1. triclinic C6H6N2O2Te in P-1, (001) biaxial strain, ε = +2%: HSE06+D3(BJ) calculated energy gap 3.0 eV
2. tetragonal ErZnSn2 in P4/nmm: r2SCAN (remark: 4f levels left out) calculated energy gap 0.0 eV